At the LAK level, tetragonal iron disilicide shows a unit-cell volume (3 atoms) of 37.09 Å³.

At the r²SCAN level, Co₂BeO₄ in Pnma shows a unit cell volume (28 atoms) of 226.0 Å³ and a volume per atom of 8.070 Å³.

At the rev-vdW-DF2 level, rhodium(IV) oxide (RhO₂) in R-3m shows a volume of the conventional unit cell (hexagonal axes) of 105.0 Å³ and a number of formula units Z of 3.

At the r2SCAN+rVV10 level, pyrite-type manganese disulphide shows a unit cell volume (Z = 4) of 218.6 Å³.

According to GGA-PBEsol, Zn₄Cd₃S₄Se₃ in R3m has a unit cell volume (hexagonal axes) of 961.8 Å³ and a number of formula units Z of 3.

According to GGA-PBEsol, rubidium metaborate (RbBO₂) in Fd-3m has a unit-cell volume of 338.9 Å³, a number of formula units Z of 8 and a volume per atom of 10.59 Å³.

At the r2SCAN+rVV10 level, Au₂PbO₄ in I4₁/a shows a volume of the unit cell of 394.5 Å³ and a number of atoms in the cell of 28.

At the GGA-PBEsol level, CuNiYMg in F-43m shows a cell volume (16 atoms) of 271.7 Å³.